With r2SCAN + spin-orbit coupling, we obtain for p-type transport in Lu$_{2}$TiO$_{5}$ (C2/c) a thermoelectric power at 900 K and a carrier density of 1e+18 cm⁻³ of 855 μV/K, a thermoelectric power at 900 K and a carrier density of 1e+19 cm⁻³ of 657 μV/K, a thermoelectric power at 900 K and a carrier density of 1e+20 cm⁻³ of 459 μV/K and a thermoelectric power at 900 K and a carrier density of 1e+21 cm⁻³ of 262 μV/K.
Calculations on electron transport in Mg$_{3}$Al$_{14}$O$_{24}$ (Cm) with r2SCAN + spin-orbit coupling yield a thermoelectric power at 900 K and a carrier density of 1e+18 cm⁻³ of -519 μV/K, a thermoelectric power at 900 K and a carrier density of 1e+19 cm⁻³ of -323 μV/K and a thermoelectric power at 900 K and a carrier density of 1e+20 cm⁻³ of -144 μV/K.
With r2SCAN + spin-orbit coupling, we obtain for electron transport in CsK$_{2}$Sc(PO$_{4}$)$_{2}$ (P$\bar{3}$m1) a thermoelectric power at 900 K and a carrier density of 1e+18 cm⁻³ of -756 μV/K, a thermoelectric power at 900 K and a carrier density of 1e+19 cm⁻³ of -558 μV/K, a thermoelectric power at 900 K and a carrier density of 1e+20 cm⁻³ of -363 μV/K and a thermoelectric power at 900 K and a carrier density of 1e+21 cm⁻³ of -191 μV/K.
With r2SCAN + spin-orbit coupling, we obtain for p-type transport in magnesium indium telluride (MgIn$_{2}$Te$_{4}$) (I$\bar{4}$) a thermoelectric power at 900 K and a carrier density of 1e+18 cm⁻³ of 660 μV/K, a thermoelectric power at 900 K and a carrier density of 1e+19 cm⁻³ of 462 μV/K, a thermoelectric power at 900 K and a carrier density of 1e+20 cm⁻³ of 269 μV/K and a thermoelectric power at 900 K and a carrier density of 1e+21 cm⁻³ of 108 μV/K.
Calculations on p-type transport in C$_{16}$H$_{14}$K$_{2}$N$_{6}$O$_{5}$ (C2) with r2SCAN + spin-orbit coupling (remark: The holes are so heavy that they may hop rather than move in bands, which the calculation assumes) yield a thermoelectric power at 900 K and a carrier density of 1e+18 cm⁻³ of 786 μV/K, a thermoelectric power at 900 K and a carrier density of 1e+19 cm⁻³ of 588 μV/K, a thermoelectric power at 900 K and a carrier density of 1e+20 cm⁻³ of 389 μV/K and a thermoelectric power at 900 K and a carrier density of 1e+21 cm⁻³ of 186 μV/K.
Calculations on p-type transport in indium oxide chloride (InOCl) (Pmmn) with HSE06 + spin-orbit coupling yield a thermoelectric power at 900 K and a carrier density of 1e+18 cm⁻³ of 820 μV/K, a thermoelectric power at 900 K and a carrier density of 1e+19 cm⁻³ of 622 μV/K, a thermoelectric power at 900 K and a carrier density of 1e+20 cm⁻³ of 424 μV/K and a thermoelectric power at 900 K and a carrier density of 1e+21 cm⁻³ of 225 μV/K.
Calculations on p-type transport in ZnBe$_{2}$S$_{3}$ (Fdd2) with r2SCAN + spin-orbit coupling yield a thermoelectric power at 900 K and a carrier density of 1e+18 cm⁻³ of 736 μV/K, a thermoelectric power at 900 K and a carrier density of 1e+19 cm⁻³ of 538 μV/K, a thermoelectric power at 900 K and a carrier density of 1e+20 cm⁻³ of 342 μV/K and a thermoelectric power at 900 K and a carrier density of 1e+21 cm⁻³ of 159 μV/K.
Calculations on holes in YNb3S6 (P63/mcm) with r2SCAN + spin-orbit coupling (remark: The undoped crystal's own electrons and holes change the coefficient by 10 μV/K or more up to 10¹⁸ per cm³ at 600 K and up to 10¹⁹ at 900 K, and the second set's often at heavier doping and lower temperature too. Those values hang on the gap, and on giving electrons and holes the same relaxation time. r2SCAN usually makes a gap too narrow. HSE06 gives these bands a gap of 0.85 eV) yield a thermoelectric power at 900 K and a carrier density of 1e+19 cm⁻³ of 289 μV/K, a thermoelectric power at 900 K and a carrier density of 1e+20 cm⁻³ of 212 μV/K and a thermoelectric power at 900 K and a carrier density of 1e+21 cm⁻³ of 103 μV/K.
Calculations on electron transport in cinnabar-type mercury(II) telluride with HSE06 + spin-orbit coupling yield a thermoelectric power at 900 K and a carrier density of 1e+18 cm⁻³ of -556 μV/K, a thermoelectric power at 900 K and a carrier density of 1e+19 cm⁻³ of -407 μV/K, a thermoelectric power at 900 K and a carrier density of 1e+20 cm⁻³ of -228 μV/K and a thermoelectric power at 900 K and a carrier density of 1e+21 cm⁻³ of -94 μV/K.
Calculations on p-type transport in AuGaSe$_{2}$ (P4$_{2}$/m) with r2SCAN + spin-orbit coupling yield a thermoelectric power at 900 K and a carrier density of 1e+18 cm⁻³ of 685 μV/K, a thermoelectric power at 900 K and a carrier density of 1e+19 cm⁻³ of 487 μV/K, a thermoelectric power at 900 K and a carrier density of 1e+20 cm⁻³ of 293 μV/K and a thermoelectric power at 900 K and a carrier density of 1e+21 cm⁻³ of 122 μV/K.
Calculations on electrons in ZnAl2Se4 (I-4) with r2SCAN + spin-orbit coupling yield a thermoelectric power at 900 K and a carrier density of 1e+18 cm⁻³ of -472 μV/K, a thermoelectric power at 900 K and a carrier density of 1e+19 cm⁻³ of -282 μV/K and a thermoelectric power at 900 K and a carrier density of 1e+20 cm⁻³ of -151 μV/K.
With r2SCAN + spin-orbit coupling, we obtain for electron transport in yttrium oxide nitrate (YO(NO$_{3}$)) (Pcca) (remark: The electrons are so heavy that they may hop rather than move in bands, which the calculation assumes) a thermoelectric power at 900 K and a carrier density of 1e+18 cm⁻³ of -853 μV/K, a thermoelectric power at 900 K and a carrier density of 1e+19 cm⁻³ of -654 μV/K, a thermoelectric power at 900 K and a carrier density of 1e+20 cm⁻³ of -456 μV/K and a thermoelectric power at 900 K and a carrier density of 1e+21 cm⁻³ of -256 μV/K.